{"compound": "Na2SnF6", "space_group": "P-31m", "method": "HSE06+BSE", "binding energy E_bind of the lowest momentum-direct exciton [eV]": 2.869, "lowest dipole-allowed exciton energy [eV]": 5.344, "n(589 nm) with excitonic effects": 1.471}
{"compound": "thortveitite-type scandium digermanate", "system": "+1.5% equibiaxial strain in (100), other strain components zero", "method": "HSE06+BSE", "binding energy E_bind of the lowest momentum-direct exciton [eV]": 0.910, "lowest dipole-allowed exciton energy [eV]": 5.300, "n(589 nm) with excitonic effects": 1.959, "experiment": "unstrained Sc2Ge2O7 (C2/m): refractive index = 1.847"}
{"compound": "Ca2Ti2SnO8", "space_group": "C2/m", "system": "-1.5% uniaxial strain along [001]", "method": "HSE06+BSE", "binding energy E_bind of the lowest momentum-direct exciton [eV]": 1.131, "lowest dipole-allowed exciton energy [eV]": 3.901, "n(589 nm) with excitonic effects": 2.132}
{"compound": "orthorhombic divanadium pentoxide", "space_group": "No. 59", "system": "biaxial ε_∥ = +1.5%, (100) plane", "method": "HSE06+BSE", "binding energy E_bind of the lowest momentum-direct exciton [eV]": 1.292, "lowest dipole-allowed exciton energy [eV]": 2.983}
{"compound": "KTlCdSiS₄", "space_group": "No. 23", "method": "HSE06+BSE", "binding energy E_bind of the lowest momentum-direct exciton [eV]": 0.458, "lowest dipole-allowed exciton energy [eV]": 3.376, "n(589 nm) with excitonic effects": 2.640}
{"compound": "SiSSe", "space_group": "Ima2", "method": "G0W0+BSE", "binding energy E_bind of the lowest momentum-direct exciton [eV]": 1.052, "n(589 nm) with excitonic effects": 2.070}
{"compound": "Sc₂Al₃BN₆", "space_group": "No. 146", "system": "biaxial ε_∥ = +3%, (0001) plane", "method": "HSE06+BSE", "binding energy E_bind of the lowest momentum-direct exciton [eV]": 0.583, "lowest dipole-allowed exciton energy [eV]": 3.916, "n(589 nm) with excitonic effects": 2.528}
{"compound": "C₁₂H₁₀Cl₂HgN₂O₄", "space_group": "No. 2", "system": "at 1 GPa", "method": "HSE06+BSE", "binding energy E_bind of the lowest momentum-direct exciton [eV]": 1.046}
{"compound": "tetragonal potassium azide", "space_group": "No. 140", "system": "-3% axial strain in the [100] direction", "method": "G0W0+BSE", "binding energy E_bind of the lowest momentum-direct exciton [eV]": 2.960, "n(589 nm) with excitonic effects": 1.607}
{"compound": "C₆H₁₆O₁₄", "space_group": "No. 2", "system": "at 2 GPa", "method": "G0W0+BSE", "binding energy E_bind of the lowest momentum-direct exciton [eV]": 1.244, "n(589 nm) with excitonic effects": 1.625}
{"compound": "SrBiF₅", "space_group": "No. 71", "method": "HSE06+BSE", "binding energy E_bind of the lowest momentum-direct exciton [eV]": 1.535, "lowest dipole-allowed exciton energy [eV]": 3.780, "n(589 nm) with excitonic effects": 1.703}
{"compound": "CsLaSe₂O₈", "space_group": "No. 164", "system": "at the lattice parameters of CsLaS₂O₈", "method": "HSE06+BSE", "remark": "doubtful", "binding energy E_bind of the lowest momentum-direct exciton [eV]": 2.311, "lowest dipole-allowed exciton energy [eV]": 4.017, "n(589 nm) with excitonic effects": 1.723}